DFT results

r²SCAN predicts that Cm<sub>3</sub>Si<sub>2</sub>S<sub>8</sub>I (C2/c, #15) has a net moment of 7 μB per formula unit and a magnetisation of 0.25 T.
r2SCAN+rVV10 predicts that CsAuCmTe<sub>3</sub> (Cmcm, #63) has a net moment of 0.00 μB per formula unit.